Within DFT-r2SCAN, a Ta2S3(0 0 1) slab [P21/m] (slab: large) is found to have a r²SCAN adsorption energy of H of -0.40 eV.